Calculated properties

Calculations on La3In5O12 [Ia-3d] with r2SCAN+rVV10 yield a highest AO figure of merit for longitudinal acoustic waves of 0.61 10⁻¹⁵ s³/kg, a maximum n⁷p²/(ρv) for Brillouin scattering of 4.4 10⁻⁹ m² s/kg, a pressure coefficient of the mean refractive index of -0.64 10⁻³ per GPa and a maximum stress-optic coefficient of 4.95 per TPa. With r2SCAN+rVV10, we obtain for AlCuSeS [Cc] a highest AO figure of merit for longitudinal acoustic waves of 3.50 10⁻¹⁵ s³/kg, a maximum n⁷p²/(ρv) for Brillouin scattering of 194.7 10⁻⁹ m² s/kg, a pressure coefficient of the mean refractive index of 1.67 10⁻³ per GPa and a maximum stress-optic coefficient of 24.9 per TPa.